Q: What does PBEsol give for Cu2GaBSe4 (#40) (in the unit cell of Cu2InBSe4)?
A: The calculated energy gap is 0.00 eV.

Task: estimate the r2SCAN+rVV10 result for a C8H7NdO9(010) slab (#2) (Nd termination above HO3, from the bulk band edges) (remark: 4f levels left out).
Answer: surface electron affinity χ 1.27 eV